DFT results

a learned potential, quasi-harmonic to first order, at constant pressure, on a structure that the potential relaxed and DFT didn't run on Cd17La2 (R-3m) finished: Cp at 300 K (MLIP) = 484 J/(mol K)
a learned potential, quasi-harmonic to first order, at constant pressure, on a structure that the potential relaxed and DFT didn't run on palladium monogermanide (PdGe) (Pnma) finished: Cp at 300 K (MLIP) = 48.4 J/(mol K)
PET-OMat, quasi-harmonic to first order, at constant pressure (on a structure that the potential relaxed and DFT didn't) run on Mo2MnO7 (R-3) finished: Cp at 300 K (MLIP) = 193 J/(mol K)
PET-OMat, quasi-harmonic to first order, at constant pressure, on a structure that the potential relaxed and DFT didn't run on UW2B6 (R-3m) finished: Cp at 300 K (MLIP) = 145.8 J/(mol K)
PET-OMAD, quasi-harmonic to first order, at constant pressure, on a structure that the potential relaxed and DFT didn't run on Ru2CaP2 (I4/mmm) finished: Cp at 300 K (MLIP) = 112.5 J/(mol K)
a learned potential, quasi-harmonic to first order, at constant pressure, on a structure that the potential relaxed and DFT didn't run on ZnAu2P5 (F-43m) finished: Cp at 300 K (MLIP) = 180.0 J/(mol K)